We ran r²SCAN+DMFT on the frontier bands at 600 K, paramagnetic on InCr(BO3)2 [R-3] (bands: r2scan, kelvin: 600) and found that its paramagnet's gap by DMFT on the frontier bands is 6.1 eV and its paramagnet's lasting local moment along one axis by DMFT on the frontier bands is 3 μB.